Calculated properties

1. TiGeO4 (I-4m2): DFT-r2SCAN volume of the conventional unit cell 131.8 Å³, number of atoms in the cell 12
2. Zr2GeC MAX phase: r2SCAN+SOC volume of the conventional unit cell (Z = 2) 132.5 Å³
3. Sn2Pb (P2): PET-MAD-S 1.6 (machine-learned potential) volume of the conventional unit cell 351.5 Å³, number of atoms in the cell 12
4. Ni6ZrSi6 (P6/mmm): DFT-PBEsol volume of the conventional unit cell (Z = 1) 156.4 Å³, volume per atom 12.03 Å³
5. MoTi2CN2 (P-3m1): DFT-PBEsol volume of the conventional unit cell 115.9 Å³, number of atoms in the cell 12, volume per atom 9.658 Å³
6. SnAlAuSe4 (P1): DFT (LDA) volume of the conventional unit cell 513.7 Å³, number of atoms in the cell 21
7. zinc-blende BSb: PET-OMat-S+D3(BJ) (machine-learned potential) volume of the conventional unit cell 142.4 Å³, number of atoms in the cell 8
8. IrOsFe (Amm2): DFT-r2SCAN volume of the conventional unit cell (12 atoms) 161.4 Å³
9. SbO2F (P21/c): r2SCAN+rVV10 volume of the conventional unit cell (Z = 4) 193.1 Å³
10. IrV7 (I4/mmm): DFT-HSE06 volume of the conventional unit cell 207.9 Å³, number of formula units Z 2
11. LiSrSbS3 (P21/c): DFT-r2SCAN volume of the conventional unit cell 593.3 Å³, number of formula units Z 4, volume per atom 24.72 Å³
12. Fe5Cs4Ge4Si3O24 (P-1): r2SCAN+U volume of the conventional unit cell (80 atoms) 1395 Å³, volume per atom 17.44 Å³
13. BaSeO4 (Cmcm): DFT-r2SCAN volume of the conventional unit cell (24 atoms) 440.6 Å³, volume per atom 18.36 Å³
14. NaFeCO6Se (R3): r2SCAN+U+rVV10 volume of the conventional unit cell (hexagonal axes, 30 atoms) 342.3 Å³, volume per atom 11.41 Å³
15. Zn7Ag (Fm-3m): DFT-r2SCAN volume of the conventional unit cell (32 atoms) 465.6 Å³
16. Ta16Al7ScO48 (Fmmm): DFT-r2SCAN volume of the conventional unit cell (Z = 4) 3125 Å³
17. In2GaAlP4 (I-4): DFT-r2SCAN volume of the conventional unit cell 366.1 Å³, number of atoms in the cell 16
18. Si5C4Ge (R3m): PET-OMat-S (machine-learned potential) volume of the conventional unit cell (hexagonal axes, 30 atoms) 380.7 Å³, volume per atom 12.69 Å³
19. Hg2XeF6 (Cmce): DFT-r2SCAN volume of the conventional unit cell (36 atoms) 629.3 Å³
20. 2-MnP4 (P-1): vdW-DF2 volume of the conventional unit cell (10 atoms) 161.4 Å³, volume per atom 16.14 Å³
21. L-SbOF (Pnma): rev-vdW-DF2 volume of the conventional unit cell (12 atoms) 201.4 Å³, volume per atom 16.78 Å³
22. Ga6PNAs4 (Cm): DFT-PBE volume of the conventional unit cell (24 atoms) 503.7 Å³, volume per atom 20.99 Å³
23. SnZr2O6 (C2/m): r2SCAN+rVV10 volume of the conventional unit cell (Z = 2) 223.9 Å³, volume per atom 12.44 Å³
24. Li2Al2Te3Se (C2): PET-OMAD-S (machine-learned potential) volume of the conventional unit cell (16 atoms) 442.8 Å³, volume per atom 27.67 Å³